formula & symmetry & system & theory & remark & result \\
\hline
NbRu$_{5}$Ge$_{4}$ & P4/mmm & - & PBEsol & - & elastic constant C33 371.1 GPa; elastic constant C44 56.70 GPa; Poisson's ratio (Hill average) 0.355; longitudinal speed of sound in a polycrystal 5.737 km/s; transverse speed of sound in a polycrystal 2.718 km/s; elastic Debye temperature 379.1 K \\
Ba$_{2}$SrMn$_{2}$O$_{8}$ & R-3m & +1.5% biaxial strain in the (0001) plane, other dimensions held & HSE12 & - & largest spin moment on one atom 1.671 μB; energy relative to the unstrained cell 3.452 meV/atom; mean in-plane stress, positive in tension 2.369 GPa \\
BaMo$_{0.75}$Nb$_{0.25}$O$_{3}$ & P4/mmm & random solid solution & r²SCAN+U & - & formation energy -2.83 eV per atom \\
HfNbSnS$_{6}$ & R3 & - & rVV10 & - & elastic constant C33 38.92 GPa; elastic constant C44 10.02 GPa; Poisson's ratio (Hill average) 0.250 \\
Ba2V2Te2O11 & P21/m & - & HSE06 & - & computed least direct gap 4.61 eV; computed band gap with spin-orbit coupling 4.57 eV; computed least direct gap with spin-orbit coupling 4.60 eV \\
TiSb$_{2}$/4H-SiC(0001) stack & - & - & r2SCAN & - & interface energy 1.90 J/m² \\
UHICl & R3m & - & r²SCAN+rVV10 & - & formation energy -1.37 eV per atom \\
CaCr(CO$_{3}$)$_{2}$ & P-1 & - & r²SCAN+U & - & largest spin moment within a sphere 3.16 μB \\
Al4B6O15 & R3 & electrons & r²SCAN with spin–orbit coupling & - & highest power factor over relaxation time (300 K) 3.2 ×10¹⁰ W/(m K² s); highest power factor over relaxation time (600 K) 8.6 ×10¹⁰ W/(m K² s); highest power factor over relaxation time (900 K) 15 ×10¹⁰ W/(m K² s) \\
CoTiO3 & R-3 & neutral Co vacancy, Co-rich & r²SCAN+U & - & change of net moment 1 μB \\
CsKCa$_{2}$Sb$_{2}$ & P4mm & - & PBEsol & - & formation energy -0.82 eV per atom \\
LiRh$_{2}$Si$_{2}$ & P4/mbm & - & HSE06 with spin–orbit coupling & - & undoped conductivity over relaxation time (300 K) 420 ×10¹⁸ per Ω m s; undoped conductivity over relaxation time (600 K) 420 ×10¹⁸ per Ω m s; undoped conductivity over relaxation time (900 K) 420 ×10¹⁸ per Ω m s \\
Fm-3m RbI(100) on Ia-3 Mg3P2(100) & - & - & r²SCAN+rVV10 with HSE06 band edges & - & valence offset (film less substrate) -1.55 eV; conduction offset (film less substrate) 0.82 eV \\
C$_{14}$H$_{12}$BrNO$_{2}$ & Pc & - & r²SCAN with spin–orbit coupling & - & valence spin splitting 0.00 meV; conduction spin splitting 0.00 meV \\
Ti3Mn2Au & P4/mmm & - & r2SCAN & - & field gradient Vzz (Mn) 0.65 ×10²¹ V/m²; field gradient's asymmetry (Mn) 0.00; quadrupole coupling size (Mn) 5.21 MHz; highest NQR line (Mn) 1.56 MHz \\
La$_{2}$ScSi$_{2}$ & P4/mbm & - & r2SCAN & - & mean interband ε2 from 800 to 2500 nm 24 \\
Sr$_{2}$BiSbO$_{6}$ & C2/m & - & r²SCAN shifted to the HSE06 gap with spin–orbit coupling & - & refractive index at 589 nm (along b) 2.20; refractive index at 589 nm (at 8° from a) 2.22; refractive index at 589 nm (nearly perpendicular to the ab plane) 2.26 \\
La$_{2}$PtZn$_{5}$ & Cmcm & - & r2SCAN & - & interband ε2 (0.5 eV) 102; interband ε2 (0.75 eV) 76; interband ε2 (1 eV) 57; interband ε2 (1.25 eV) 40; interband ε2 (1.5 eV) 28; interband ε2 (2 eV) 15 \\
ScFe$_{2}$ & Fd-3m & - & r2SCAN & - & bulk modulus 113 GPa \\
BaLa$_{2}$ZnS$_{5}$ & I4/mcm & point defect Ba$_{La}$, in the growth that favours it most & r²SCAN with HSE06 band edges & further charges may be stable & formation energy with Fermi level at valence band top (charge 0) 1.13 eV; formation energy with Fermi level at valence band top (charge -1) 1.40 eV \\
Ca4SbS2 & Cmcm & - & r²SCAN+rVV10 & - & field gradient Vzz (Sb) -15.1 ×10²¹ V/m²; field gradient's asymmetry (Sb) 0.47; quadrupole coupling size (Sb) 198 MHz; highest NQR line (Sb) 57.1 MHz; field gradient Vzz (S) 1.58 ×10²¹ V/m²; field gradient's asymmetry (S) 0.24 \\
La$_{3}$Ir$_{5}$Al$_{6}$ & Pmmn & 193Ir Mössbauer parameters & r2SCAN & - & mean isomer shift against Ir metal 1.14 mm/s \\
NaLuCr$_{2}$O$_{8}$ & I-4m2 & - & r2SCAN & - & hole mass (in the ab plane) 4.3 m_e; hole mass (along c) 10 m_e \\
MgSc$_{2}$HfO$_{6}$ & R-3 & - & PBEsol & - & shear modulus (Hill average) 72.52 GPa; Young's modulus (Hill average) 181.8 GPa; elastic constant C11 344.0 GPa; elastic constant C12 118.9 GPa; elastic constant C13 43.10 GPa \\